Computed values

formula; space group; system; functional; remark; result; observed
zeolitic SiO₂ (framework code ATS, P = 2 bar, T = 270 K); -; -; PBE-D3(BJ); -; energy with respect to the quartz polymorph 10.2 kJ/mol per T; -
NaNbMoO₆; Pc, no. 7; -; r²SCAN; -; cell volume per atom 12.8 Å³/atom; -
hcp Ag; P63/mmc; +3% uniaxial strain along [1-100]; SCC-DFTB (tight binding); without LO-TO splitting; highest phonon wavenumber at q = 0 (without LO–TO splitting) 104 cm-1; -
Pt3Si; I4/mcm; -; r²SCAN; -; "crystal density 17.29 g/cm³; E_coh per atom 5.92 eV atom⁻¹; DOS at the Fermi level 0.19 per eV per atom"; Pt3Si (α, low-temperature, GePt3 type, C2/m): density 17.56 g/cm³